DFT results

1. orthorhombic Ag1 P1 S1 (Pnma), (001) in-plane biaxial strain of -1.2%: HSE mean atomic volume 20.8 Å^3/atom
2. monoclinic Al1 N5 Sr3 W1 (C2/c): r²SCAN computed direct band gap 2.81 eV
3. monoclinic Ni1 Sn1 Te4 (P2/m): r2SCAN+rVV10 mean atomic volume 26.9 Å^3/atom
4. tetragonal As3 Ga1 La2 Ni4 (P-4m2): r²SCAN unsigned quadrupole coupling constant (QCC) of Ga 37.1 MHz, highest NQR transition frequency for Ga 18.6 MHz
5. CuAl(10-1)/Ta3N5(001) interface: r2SCAN+rVV10 (remark: this method failed a lab check: work of separation) work of separation 2.45 J m-2
6. SiO2 glass, Co_i center, average over sites: HSE (remark: this method failed its lab check; a learned potential made the glass; HSE06 spreads holes too much in silica) charge-state transition level (+2/+1) referenced to the VBM 2.37 eV, charge-state transition level (+2/+1) under the CBM 5.12 eV, charge-state transition level (+1/0) referenced to the VBM 5.37 eV, charge-state transition level (+1/0) under the CBM 2.13 eV
7. rhombohedral Ca1 Cl6 Cr1 (R-3): r²SCAN ΔE_f -1.67 eV per atom
8. tetragonal As1 Cu1 Ga2 S2 (I-4m2): PET-MAD-S 1.6 (machine-learned potential) Hill-averaged shear modulus G_H 35.73 GPa, E_VRH 91.89 GPa, second-order elastic constant C11 130.8 GPa, second-order elastic constant C12 29.02 GPa, second-order elastic constant C13 56.00 GPa, second-order elastic constant C33 99.78 GPa
9. Mn2VGe (P4/mmm): r²SCAN C11 185 GPa, C12 28.2 GPa, C13 78.4 GPa, C33 113 GPa, C44 99.2 GPa, C66 57.7 GPa
10. K2Mn3F8 (C2/m): r2SCAN+U Curie temperature 6.7 K, T_ord (mean field) 16 K, paramagnetic Curie temperature θ_p 16 K, magnon bandwidth 3.2 meV, spin-wave stiffness coefficient 1.2 meV Å², exchange stiffness constant 0.03 pJ/m
11. monoclinic NiCo2Se4: r²SCAN EFG V_zz (Ni) -2.24 ×10²¹ V/m², η_Q(Ni) 0.43, unsigned quadrupole coupling constant (QCC) of Ni 8.77 MHz, highest NQR transition frequency for Ni 4.52 MHz, EFG V_zz (Co) 1.35 ×10²¹ V/m², η_Q(Co) 0.55
12. P63mc CdSe(11-20) on I-42d CuInS2(101): r2SCAN+rVV10 with HSE06 band edges band offset VBM(CdSe) − VBM(CuInS2) -0.52 eV, band offset CBM(CdSe) − CBM(CuInS2) -0.25 eV
13. monoclinic Ag1 Pu1 Rb1 S1 Te2 (P2_1/m): r2SCAN+rVV10 magnetization M 0.00 μB per atom
14. hexagonal Ag2 Ga1 Mg3 Y3 (P-62m): r²SCAN average Bader volume of Y 18.6 Å^3, average Bader volume of Mg 9.1 Å^3, average Bader volume of Ag 41.0 Å^3, average Bader volume of Ga 44.5 Å^3
15. orthorhombic Ba1 In3 Rh1 (Cmmm): r²SCAN C_abs/V of a small sphere in water (400–700 nm) 19 μm²/μm³, C_abs/V of a small sphere in water (700–1350 nm) 6.1 μm²/μm³
16. TaFe2Pt8 (C2/m): r²SCAN average Bader volume of Ta 11.5 Å^3, average Bader volume of Fe 9.8 Å^3, average Bader volume of Pt 16.8 Å^3